Simulation summary

We ran r²SCAN on CdY₂Ge₂ (#127) and found that its spectral position of the reflectivity minimum is 700 nm and its minimum reflectance of the dip is 44 %. When ZnMn₂Hf₃ (#123) is calculated with r²SCAN, the spectral position of the reflectivity minimum is 500 nm and the minimum reflectance of the dip is 41 %. We ran r²SCAN on In₃Ag₂Y₃ (#189) and found that its spectral position of the reflectivity minimum is 450 nm and its minimum reflectance of the dip is 43 %. We ran r²SCAN on LaGa4Al2 (Immm) and found that its spectral position of the reflectivity minimum is 440 nm and its minimum reflectance of the dip is 59 %. We ran r²SCAN on Ga₂Pd₂MgSc (#164) and found that its spectral position of the reflectivity minimum is 520 nm and its minimum reflectance of the dip is 42 %. We ran r²SCAN on Cu₂CaGe (#194) and found that its spectral position of the reflectivity minimum is 460 nm and its minimum reflectance of the dip is 39 %. We ran r²SCAN on La₆CN₂F₃ (#12) and found that its spectral position of the reflectivity minimum is 450 nm and its minimum reflectance of the dip is 15 %. When IrMgGe₂ (#63) is calculated with r²SCAN, the spectral position of the reflectivity minimum is 560 nm and the minimum reflectance of the dip is 46 %. When Ga₂RhTi₂ (#127) is calculated with r²SCAN, the spectral position of the reflectivity minimum is 720 nm and the minimum reflectance of the dip is 51 %. We ran r²SCAN on ordered LiAg₂In₀.₅Ga₀.₅ (#123) and found that its spectral position of the reflectivity minimum is 460 nm and its minimum reflectance of the dip is 29 %. We ran r²SCAN on AuNiMg₂ (#123) and found that its spectral position of the reflectivity minimum is 630 nm and its minimum reflectance of the dip is 56 %. When GaCuCo₂Sc₄ (#166) is calculated with r²SCAN, the spectral position of the reflectivity minimum is 410 nm and the minimum reflectance of the dip is 40 %.